crystal & space group & case & theory & remark & result \\
\hline
film of P2$_1$/m hafnium triselenide (001) on I$\bar{4}$2m Ag$_2$BaGeS$_4$(110) & - & - & r2SCAN+rVV10 & - & work per unit area to separate the interface into two free surfaces 0.44 J m-2; minimum interfacial distance 2.78 Å; interface dipole potential 0.93 eV \\
zinc-blende BeTe & - & Te$_{\mathrm{i}}$, Δμ at the growth limit of lowest defect ΔH$_f$ & r2SCAN with HSE06 band edges & - & defect formation energy E^f for a mid-gap Fermi level 4.39 eV \\
CaPd$_3$Ge & Imma & - & vdW-DF-cx & doubtful: it includes the strain energy of another functional's geometry & formation energy per atom -0.57 eV/atom \\
KCu$_4$Sb$_2$ & R$\bar{3}$m & - & r2SCAN & - & size of the Sb NMR quadrupolar coupling C$_Q$ 81.3 MHz; Sb NQR frequency ν$_{NQR}$ (highest line) 24.4 MHz \\
AgGeTe$_2$ & Pmn2$_1$ & - & r2SCAN+rVV10 & - & electronic density of states N(E$_F$) with SO coupling 0.42 per eV per atom \\
C2Cl4N3P & Cmcm & at 0.5 GPa & r2SCAN+D4 & - & directional harmonic mean hole mass ⟨1/m$_h$*⟩⁻¹ 1.704 mₑ \\
YScSe3 & Pnma & at 600 K & r2SCAN & - & frequency at 50% cumulative lattice thermal conductivity for 100 nm grains 54 1/cm; frequency at 90% cumulative lattice thermal conductivity for 100 nm grains 182 1/cm \\
Ta$_3$Ga$_2$ & P4/mbm & free carriers (electrons) & HSE06+SOC & - & 600 K Seebeck coefficient when doped to 1e+18 carriers per cubic centimeter 15 μV K⁻¹; 600 K Seebeck coefficient when doped to 1e+19 carriers per cubic centimeter 15 μV K⁻¹; 600 K Seebeck coefficient when doped to 1e+20 carriers per cubic centimeter 15 μV K⁻¹; 600 K Seebeck coefficient when doped to 1e+21 carriers per cubic centimeter 17 μV K⁻¹ \\
lanthanum dicarbide on top of silicon(100) & - & - & r2SCAN with HSE06 band edges & this method failed its lab check & Schottky barrier Φ$_n$ 0.34 eV; Schottky barrier Φ$_p$ 0.78 eV \\
ZrTa3N6 & P21/m & - & r2SCAN & - & ε$_1$ at 633 nm 9.8; imaginary part of the dielectric constant at a wavelength of 633 nm 3.9 \\
Cs$_3$TeF$_8$ & I$\bar{4}$2m & - & r2SCAN & - & energy above the convex hull 39 meV atom⁻¹; atomization energy per atom 3.51 eV/atom; D$_{calc}$ 4.70 g/cm^3; DFT+SOC formation energy -2.560 eV/atom \\
TbSnO$_3$Cl & C2/m & - & HSE06, on the structure from r2SCANh, of the electrons alone, at long wavelengths & - & n$_{HSE06}$ 1.869; birefringence at the HSE06 level 0.036 \\
Ca$_2$ZnAl & Amm2 & - & r2SCAN & - & absorption cross section per unit volume of a small sphere in water from 400 to 700 nm 34 μm²/μm³; absorption cross section per unit volume of a small sphere in water from 700 to 1350 nm 5.0 μm²/μm³ \\
RbHBrF & Cm & - & r2SCAN+rVV10 & - & formation energy per atom -1.84 eV/atom \\
LiP & P2$_1$/c & free carriers (electrons) & r2SCAN+SOC & The undoped crystal's own electrons and holes change the coefficient by 10 μV/K or more up to 10¹⁸ per cm³ at 900 K, and the second set's often at heavier doping and lower temperature too. Those values hang on the gap, and on giving electrons and holes the same relaxation time. r2SCAN usually makes a gap too narrow. HSE06 gives these bands a gap of 1.49 eV & 300 K Seebeck coefficient when doped to 1e+18 carriers per cubic centimeter -428 μV K⁻¹; 300 K Seebeck coefficient when doped to 1e+19 carriers per cubic centimeter -237 μV K⁻¹; 300 K Seebeck coefficient when doped to 1e+20 carriers per cubic centimeter -91 μV K⁻¹; 300 K Seebeck coefficient when doped to 1e+21 carriers per cubic centimeter -51 μV K⁻¹ \\
LaICl2 & P21/m & - & r2SCAN+rVV10 & - & average QTAIM atomic volume of La 20.4 Å^3; average QTAIM atomic volume of I 44.7 Å^3; average QTAIM atomic volume of Cl 26.5 Å^3 \\